First-principles data

gupeiite (Fe3Si) | PBEsol | unit cell volume 169.0 Å³ | number of atoms in the cell 16